Computed values

crystal & space group & method & result \\
\hline
rhombohedral InCr(BO$_3$)$_2$ & R-3 & r2SCAN+U & Curie temperature 13 K; T$_{MFA}$ 21 K; Weiss temperature θ$_W$ 21 K; spin-wave bandwidth 5.3 meV; D$_{sw}$ 8.5 meV Å²; exchange stiffness constant 0.11 pJ/m \\
tetragonal Co$_5$Ni$_4$ & I4/mmm & r²SCAN & G-modulus 100 GPa; tensile modulus 261 GPa; Poisson coefficient 0.31; ρ 9.22 g/cm³; bulk modulus of elasticity 224 GPa; A$_U$ 1.8 \\